With DFT-r2SCAN, we obtain for Ti$_8$CuAg$_3$ [P4/mmm] an energy of the highest-frequency phonon mode of 38 meV.
Calculations on Ni2Zn3Ge [Fd-3m] with DFT-r2SCAN yield an energy of the highest-frequency phonon mode of 38 meV.
With PBEsol + SOC, we obtain for Ta$_4$N$_5$ [I4/m] an energy of the highest-frequency phonon mode of 90 meV.
With PBEsol + SOC, we obtain for NaPt$_3$B [P6/mmm] an energy of the highest-frequency phonon mode of 78 meV.